Q: What does r²SCAN+rVV10 give for the random-alloy phase of Pb0.371Ge0.629Te [R3m, rhombohedral]?
A: The formation energy per atom is -0.18 eV/atom.

Task: estimate the r²SCAN result for weberite-type Pr3NbO7 (remark: 4f levels left out).
Answer: dE_g/dP -6.5 meV/GPa, computed band gap volume deformation potential 0.84 eV, computed hydrostatic deformation potential of the lowest direct gap (dE/d ln V) 2.08 eV and bulk modulus under hydrostatic loading 131 GPa

Task: estimate the HSE06 result for L12 FePd3 ((110) plane strained biaxially by +4.5%).
Answer: lowest zone-centre optic mode frequency (negative when imaginary) 82.21 1/cm

Task: estimate the r²SCAN result for orthorhombic Sc7Ni2Te2 [Imm2, orthorhombic].
Answer: elastic tensor component C44 38.6 GPa, elastic tensor component C55 41.1 GPa and elastic tensor component C66 52.1 GPa

Q: What does r²SCAN with HSE06 band edges give for Ca vacancy in Ca4GeP4 [P42/nmc] (in the growth that favours it most) (remark: further charges may be stable)?
A: The defect formation energy at the valence band maximum (q = +2) is 1.68 eV, the defect formation energy at the valence band maximum (q = 0) is 2.87 eV and the defect formation energy at the valence band maximum (q = -2) is 3.78 eV.

Task: estimate the HSE06 + spin-orbit coupling result for p-type carriers in hexagonal BaSb [P-62m, hexagonal].
Answer: thermoelectric power (TEP) at 600 K with doping of 1e+18 per cubic centimetre 320 μV K⁻¹, thermoelectric power (TEP) at 600 K with doping of 1e+19 per cubic centimetre 318 μV K⁻¹ and thermoelectric power (TEP) at 600 K with doping of 1e+20 per cubic centimetre 145 μV K⁻¹

Q: What does r²SCAN give for Fe69Cr21Nb10 metallic glass (at.%) (remark: a learned potential made the glass; some cells are partly ordered)?
A: The harmonic specific heat at 100 K is 0.241 J g⁻¹ K⁻¹, the harmonic specific heat at 150 K is 0.321 J g⁻¹ K⁻¹, the harmonic specific heat at 200 K is 0.360 J g⁻¹ K⁻¹, the harmonic specific heat at 250 K is 0.382 J g⁻¹ K⁻¹, the harmonic specific heat at room temperature is 0.394 J g⁻¹ K⁻¹ and the harmonic specific heat at 400 K is 0.407 J g⁻¹ K⁻¹.

Q: What does r²SCAN give for orthorhombic MgNi2In2 [Pmmn, orthorhombic]?
A: The spectral width of the indefinite-permittivity range is 0.00 eV and the average interband ε₂ between 800 and 2500 nm is 24.

Task: estimate the HSE06 result for Ga4AlP5 [I-4m2].
Answer: computed Eg (direct) 2.279 eV

Q: What does r²SCAN give for tetragonal SrCuAuP [P4/nmm, tetragonal]?
A: The spectral width of the indefinite-permittivity range is 0.18 eV and the average interband ε₂ between 800 and 2500 nm is 16.

Task: estimate the r²SCAN result for hexagonal YNiAs [P63/mmc, hexagonal].
Answer: formation energy per atom -1.18 eV/atom

Q: What does r²SCAN+DMFT at 600 K with a fixed double counting give for cubic LiTaCo2 [Fm-3m, cubic] (double counting: fixed, bands: r2scan, kelvin: 600) (remark: with mostly assumed scattering)?
A: The thermoelectric power factor S²σ of the paramagnetic phase at 600 K from DMFT is 0.1 μW/(cm K²) and the κe(600 K) from paramagnetic DMFT is 22.9 W m-1 K-1.

Task: estimate the HSE06 result for rhombohedral Cd2Zn3S2Te3 [R3m, rhombohedral].
Answer: computed Eg (direct) 0.979 eV

Q: What does r²SCAN give for orthorhombic MgPd6Ga [Cmmm, orthorhombic]?
A: The abs. cross section per particle volume (small sphere in water, 400–700 nm) is 19 μm²/μm³ and the abs. cross section per particle volume (small sphere in water, 700–1350 nm) is 5.1 μm²/μm³.

Task: estimate the r²SCAN+D3(BJ) result for C8H9NSe [P-1].
Answer: unit cell dimension a 6.127 angstrom, unit-cell parameter b 7.895 angstrom, unit-cell edge length c 8.519 angstrom, ρ_calc 1.683 g cm⁻³, average nearest-neighbor distance 1.150 angstrom and shortest C–neighbor distance in the first coordination shell 1.083 angstrom

Q: What does r²SCAN give for ScMg3Zn8 [P3m1]?
A: The worst-axis ρ0λ is 19.3 ×10⁻¹⁶ Ω m².